Calculated properties

- AmBrCl (Pnma): r2SCAN+rVV10 field gradient Vzz (Br) -5.34 ×10²¹ V/m², field gradient's asymmetry (Br) 0.05, quadrupole coupling size (Br) 39.9 MHz, highest NQR line (Br) 19.9 MHz, field gradient Vzz (Cl) 2.64 ×10²¹ V/m², field gradient's asymmetry (Cl) 0.14
- HfW$_2$O$_8$ (P-3m1): r2SCAN+rVV10 field gradient Vzz (Hf) 4.91 ×10²¹ V/m², field gradient's asymmetry (Hf) 0.00, quadrupole coupling size (Hf) 400 MHz, highest NQR line (Hf) 85.7 MHz, field gradient Vzz (W) 4.46 ×10²¹ V/m², field gradient's asymmetry (W) 0.00
- KMn$_6$(P$_3$O$_{10}$)(P$_2$O$_7$)$_2$ (P2$_1$/m): r2SCAN+U field gradient Vzz (K) -1.36 ×10²¹ V/m², field gradient's asymmetry (K) 0.35, quadrupole coupling size (K) 1.98 MHz, highest NQR line (K) 1.01 MHz
- Ca8AgGa2 (C2/m): r²SCAN field gradient Vzz (Ag) 4.89 ×10²¹ V/m², field gradient's asymmetry (Ag) 0.65, field gradient Vzz (Ga) -4.71 ×10²¹ V/m², field gradient's asymmetry (Ga) 0.54, quadrupole coupling size (Ga) 19.5 MHz, highest NQR line (Ga) 10.2 MHz
- Y2(CO3)2(C2O4)·2H2O (Cmcm): r2SCAN+rVV10 field gradient Vzz (Y) 2.85 ×10²¹ V/m², field gradient's asymmetry (Y) 0.33, field gradient Vzz (H) 3.55 ×10²¹ V/m², field gradient's asymmetry (H) 0.14, quadrupole coupling size (H) 0.245 MHz, highest NQR line (H) 0.192 MHz
- ScHf$_2$Zr (R3m): r²SCAN field gradient Vzz (Sc) -0.82 ×10²¹ V/m², field gradient's asymmetry (Sc) 0.00, quadrupole coupling size (Sc) 4.38 MHz, highest NQR line (Sc) 0.939 MHz, field gradient Vzz (Zr) 3.07 ×10²¹ V/m², field gradient's asymmetry (Zr) 0.00
- TiMoAs$_2$ (P-3m1): r²SCAN field gradient Vzz (Ti) -0.90 ×10²¹ V/m², field gradient's asymmetry (Ti) 0.00, quadrupole coupling size (Ti) 5.35 MHz, highest NQR line (Ti) 1.15 MHz, field gradient Vzz (Mo) -4.78 ×10²¹ V/m², field gradient's asymmetry (Mo) 0.00
- Ti$_6$Mn$_5$Rh (Immm): r²SCAN field gradient Vzz (Rh) 0.82 ×10²¹ V/m², field gradient's asymmetry (Rh) 0.96
- NiRhIn2 (P4/mmm): r²SCAN field gradient Vzz (Ni) -1.04 ×10²¹ V/m², field gradient's asymmetry (Ni) 0.00, quadrupole coupling size (Ni) 4.07 MHz, highest NQR line (Ni) 2.03 MHz, field gradient Vzz (Rh) 1.95 ×10²¹ V/m², field gradient's asymmetry (Rh) 0.00
- Ba$_8$RhPd$_3$ (C222): r²SCAN field gradient Vzz (Rh) 0.84 ×10²¹ V/m², field gradient's asymmetry (Rh) 0.11
- Rb$_4$Cd$_3$SnCl$_{12}$ (Im-3m): r2SCAN+rVV10 field gradient Vzz (Sn) 0.00 ×10²¹ V/m²
- LiSb(BO$_3$)$_2$ (P2$_1$/c): r²SCAN field gradient Vzz (Li) 0.157 ×10²¹ V/m², field gradient's asymmetry (Li) 0.54, quadrupole coupling size (Li) 0.152 MHz, highest NQR line (Li) 0.080 MHz, field gradient Vzz (Sb) -2.51 ×10²¹ V/m², field gradient's asymmetry (Sb) 0.96
- KTlUO4 (I4mm): r²SCAN field gradient Vzz (K) -1.20 ×10²¹ V/m², field gradient's asymmetry (K) 0.00, quadrupole coupling size (K) 1.74 MHz, highest NQR line (K) 0.872 MHz, field gradient Vzz (Tl) -5.78 ×10²¹ V/m², field gradient's asymmetry (Tl) 0.00
- W$_3$Al$_2$GeSi$_3$ (C2): r²SCAN field gradient Vzz (Al) -1.68 ×10²¹ V/m², field gradient's asymmetry (Al) 0.27, quadrupole coupling size (Al) 5.95 MHz, highest NQR line (Al) 1.76 MHz, field gradient Vzz (Ge) -8.15 ×10²¹ V/m², field gradient's asymmetry (Ge) 0.47
- RbTl2I3 (I4/mmm): r2SCAN+rVV10 field gradient Vzz (Rb) 1.02 ×10²¹ V/m², field gradient's asymmetry (Rb) 0.00, quadrupole coupling size (Rb) 3.28 MHz, highest NQR line (Rb) 1.64 MHz, field gradient Vzz (Tl) -1.51 ×10²¹ V/m², field gradient's asymmetry (Tl) 0.00
- LiTlThCl$_6$ (P-31c): r2SCAN+rVV10 field gradient Vzz (Li) -0.018 ×10²¹ V/m², field gradient's asymmetry (Li) 0.00, quadrupole coupling size (Li) 0.018 MHz, highest NQR line (Li) 0.009 MHz, field gradient Vzz (Tl) -1.39 ×10²¹ V/m², field gradient's asymmetry (Tl) 0.00